germanous chloride (GeCl2) [C2/c] by r2SCAN+rVV10 shifted to the HSE06 gap -> RI at 589 nm (along b) 2.08, refractive index at 589 nm nearly parallel to a* 2.19, refractive index at 589 nm at 6° to the c axis 2.29